compound  method  one-dimensional √⟨u²⟩ for Mg at 0 K [pm]  one-dimensional √⟨u²⟩ for Mg at 300 K [pm]  one-dimensional √⟨u²⟩ for Ge at 0 K [pm]  one-dimensional √⟨u²⟩ for Ge at 300 K [pm]  one-dimensional √⟨u²⟩ for As at 0 K [pm]  one-dimensional √⟨u²⟩ for As at 300 K [pm]
chalcopyrite MgGeAs2  r2SCAN  6.1  11.8  4.2  9.5  4.4  10.0